DD-r2SCANH+SOC gives HfRb<sub>2</sub>BrI<sub>5</sub> (I4mm, no. 107) (on the lattice of Cs2HfBrI5) a calculated smallest direct gap of 4.018 eV.

HSE06 predicts that GeSiN2O (Cm) has a calculated smallest direct gap of 5.619 eV.

AM05 predicts that Zn<sub>2</sub>CdSSe<sub>2</sub> (Cm, no. 8) (+1% uniaxial strain along [100]) has a calculated smallest direct gap of 0.941 eV.

rev-vdW-DF2 gives a sheet of LiCdI3 (C2/m) (1 layer) a calculated smallest direct gap of 2.844 eV.

rev-vdW-DF2 predicts that Pb<sub>2</sub>TlF<sub>5</sub> (I4/mmm, no. 139) (on the lattice of CsPb2F5) has a calculated smallest direct gap of 3.646 eV.

HSE06 gives ZnCd4S2Se3 (R3m) a calculated smallest direct gap of 1.571 eV.

HSE06 predicts that Sr2CaB2Se6 (C2/m) has a calculated smallest direct gap of 2.470 eV and a hole mass (harmonic mean over directions) of 0.564 m_e.

WC predicts that ordered Si<sub>0.375</sub>Ge<sub>0.625</sub> (R3m, no. 160) has a calculated smallest direct gap of 0.556 eV.

HSE06 predicts that InN (F-43m) (-4.5% biaxial strain in the (110) plane) has a calculated smallest direct gap of 0.510 eV, an energy relative to the unstrained cell of 54.16 meV/atom and a mean in-plane stress, positive in tension of -12.15 GPa. In experiments on unstrained InN (zincblende, F-43m), the band gap is 0.61 eV (direct).

HSE06@PBE predicts that defect chalcopyrite cadmium thiogallate has a calculated smallest direct gap of 3.272 eV. Experiment gives it a smallest direct gap of 3.25 eV (thiogallate, 300 K, forbidden transition, optical).

HSE06 gives the (001) surface of AcBr2I (Cmcm) (9.5 Å film) a calculated smallest direct gap of 4.307 eV.

PBEsol predicts that lithium indium diselenide (P-4m2, no. 115) (on the lattice of LiGaSe2) has a calculated smallest direct gap of 1.438 eV. Experiment gives unstrained LiInSe2 (Pna21) a band gap of 2.86 eV.

HSE06 predicts that Sn6SiO8 (F-43m) (at 2.5 GPa) has a calculated smallest direct gap of 2.319 eV.

HSE06 gives B<sub>3</sub>PSb<sub>2</sub> (P3m1, no. 156) a calculated smallest direct gap of 1.708 eV.

evGW0@r2SCAN predicts that P<sub>2</sub>Te<sub>5</sub> (Fdd2, no. 43) has a calculated smallest direct gap of 1.406 eV.

HISS predicts that the (110) face of AgAsO<sub>3</sub> (C2/m, no. 12) (4.1 Å film) has a calculated smallest direct gap of 3.962 eV.

B3LYP gives MgCs<sub>2</sub>Ge (Cmcm, no. 63) a calculated smallest direct gap of 0.938 eV.

HSE03 predicts that Mg<sub>3</sub>PCl<sub>3</sub> (Pm, no. 6) has a calculated smallest direct gap of 2.634 eV.

optB88-vdW gives RhAgNa<sub>2</sub>Cl<sub>6</sub> (R3, no. 146) a calculated smallest direct gap of 1.880 eV.

LDA+U predicts that Ga<sub>2</sub>CuAuO<sub>4</sub> (P-6m2, no. 187) (at 16 GPa) has a calculated smallest direct gap of 1.563 eV.

HSE06 predicts that Ba2AlNbO6 (Fm-3m) (at 3 GPa) has a calculated smallest direct gap of 4.497 eV.

r2SCAN+D4 gives AlGaInAs<sub>3</sub> (C222<sub>1</sub>, no. 20) a calculated smallest direct gap of 1.101 eV.

HSE06 gives GaB<sub>4</sub>As<sub>3</sub>PSb (P1, no. 1) (+1% biaxial strain in the (100) plane) a calculated smallest direct gap of 2.476 eV.

HSE06 predicts that ordered Hg<sub>0.4</sub>Zn<sub>0.6</sub>Se<sub>0.8</sub>Te<sub>0.2</sub> (R3m, no. 160) (at 4 GPa) has a calculated smallest direct gap of 0.808 eV.